Calculated properties

Task: estimate the DFT (r2SCAN) result for NbVSnC [P-3m1].
Answer: shear modulus 80.2 GPa, Young's modulus 205 GPa, Poisson ratio 0.28, density 7.73 g/cm³, hydrostatic bulk modulus 156 GPa and universal anisotropy index 0.07